DFT results

Q: What does DFT-PBE give for akimotoite (MgSiO3) (space group R-3)?
A: The unit-cell volume (hexagonal axes, 30 atoms) is 271.3 Å³ and the volume per atom is 9.042 Å³.